{"compound": "Ba10Ag4Au", "space_group": "R-3m", "method": "r2SCAN", "bandgap calculated with spin–orbit coupling (SOC) [eV]": 0.00}
{"compound": "Ca3S2Se", "space_group": "P-3m1", "system": "biaxial ε_∥ = -3.6%, (10-10) plane", "method": "PET-MAD-S 1.6 (machine-learned potential)", "E_strain [meV atom⁻¹]": 23.80, "mean in-plane normal stress in the tension-positive convention [GPa]": -4.590}
{"compound": "BaRhGe", "space_group": "P4/nmm", "method": "r²SCAN+rVV10", "spin polarization at the Fermi level [%]": -47}
{"compound": "Sr2Pd4Sn3Ge", "space_group": "P-4m2", "method": "r2SCAN", "spectral width of the hyperbolic regime [eV]": 0.00, "average imaginary part of the interband relative permittivity (800–2500 nm)": 40}
{"compound": "Ca2Mg3Ir", "space_group": "P6_3/mmc", "method": "r2SCAN", "remark": "metallic, and in good metals electrons carry most of the heat", "B/G": 2.43, "longitudinal wave velocity [km/s]": 4.36, "transverse speed of sound [km/s]": 2.25, "mean sound velocity v_m [km/s]": 2.51, "Debye temperature [K]": 262, "minimum lattice thermal conductivity κ_min [W m-1 K-1]": 0.60}
{"compound": "AgAsS2O8", "space_group": "R-3", "method": "r2SCAN", "electric field gradient (EFG) V_zz at sulfur nuclei [×10²¹ V/m²]": -3.00, "η of the EFG at S": 0.00, "size of the S NMR quadrupolar coupling C_Q [MHz]": 5.04, "highest S NQR frequency [MHz]": 2.52}
{"compound": "Cu3Au(111) on SrO(110) (rock salt structure)", "method": "r²SCAN+rVV10", "remark": "this method failed a lab check: a work of adhesion's change between two substrates", "interface separation energy [J/m2]": 1.27, "effective work of adhesion min(W_sep, 2γ_metal) [J/m2]": 1.27, "equilibrium wetting angle θ_eq [deg]": 103}
{"compound": "SnTa2O6", "space_group": "C2/c", "system": "Sn_i center, in the growth environment that most promotes this defect", "method": "r²SCAN with HSE06 band edges", "remark": "further charges may be stable", "formation energy (E_F = E_g/2) [eV]": 2.50}
{"compound": "CsZnSbSe3", "space_group": "P21/m", "method": "r²SCAN+rVV10", "volume per atom [Å^3/atom]": 31.9}
{"compound": "InV2O6", "space_group": "P-1", "system": "(110) face, terminated by 2 O over 2 O and V2O, from the bulk band edges", "method": "r²SCAN+U", "surface electron affinity (EA) [eV]": 4.95}
{"compound": "Ag2InGa2", "space_group": "C2/m", "method": "r2SCAN", "unscreened plasma energy of the conduction electrons [eV]": 7.19, "smallest eigenvalue of the unscreened plasma frequency tensor [eV]": 5.94, "lowest plasmon excitation energy [eV]": 10.67, "−Re(ε)/Im(ε) at a wavelength of 633 nm": 0.79, "solar-weighted absorptance of an optically thick sample [%]": 24, "T_lum (film thickness 10 nm) [%]": 16}
{"compound": "NiIr3Si2", "space_group": "P2_1/m", "method": "r2SCAN", "formation energy from the elements [eV/atom]": -0.52}